DFT results

r2SCAN predicts that Ca3Cu6Zn2 (Im-3m) has a calculated band gap of 0.00 eV.
r2SCAN gives MgHgS2 (Cm) an elastic constant (C44) of 16.6 GPa, an elastic constant (C55) of 19.8 GPa, an elastic constant (C66) of 14.8 GPa, an elastic constant (C15) of 7.2 GPa, an elastic constant (C25) of -1.8 GPa and an elastic constant (C35) of -0.4 GPa.
r2SCAN gives the (101) surface of Ni4Ir3 (I4/mmm) (ending in Ni over Ir, Ni, Ir, Ni and Ir) a surface energy of 2.53 J/m².
r2SCAN gives La5Rh (C2/m) a nearest neighbours (La–Rh) of 2.80 Å and a nearest neighbours (La–La) of 3.58 Å.
r2SCAN gives Cs2AgBiF6 (Fm-3m) a bulk over shear modulus of 3.47, a longitudinal sound speed of 3.26 km/s, a transverse sound speed of 1.49 km/s, a mean sound speed of 1.68 km/s, a Debye temperature of 182 K and a minimum lattice thermal conductivity of 0.46 W/(m K).
HSE06 gives C7H15ClN2O (P21) a calculated least direct gap of 6.75 eV and a calculated band gap with spin-orbit coupling of 6.68 eV.
r2SCAN with spin–orbit coupling predicts that electrons in the conduction band of bismuth trioxide (Bi2O3) (Pbcn) has a Seebeck coefficient at 300 K (doping 1e+18 per cm³) of -443 μV/K, a Seebeck coefficient at 300 K (doping 1e+19 per cm³) of -249 μV/K, a Seebeck coefficient at 300 K (doping 1e+20 per cm³) of -87 μV/K and a Seebeck coefficient at 300 K (doping 1e+21 per cm³) of -20 μV/K.
r2SCAN+rVV10 with HSE06 band edges gives Fm-3m Li2O(111) on I-42d CuInS2(101) a valence offset (film less substrate) of -0.878 eV and a conduction offset (film less substrate) of 4.60 eV.